Task: estimate the HSE06 result for Sr2Zn3O5 [Immm].
Answer: complexity factor of the electrons in HSE06 1, electron mass in HSE06, in the lightest direction 0.33 mₑ, electron mass in HSE06, in the heaviest direction 0.38 mₑ, least vertical distance from the electrons' band to the next, near its edge, in HSE06 2.56 eV, assured complexity factor of the electrons in HSE06 1 and assured density-of-states mass of the electrons in HSE06 0.34 mₑ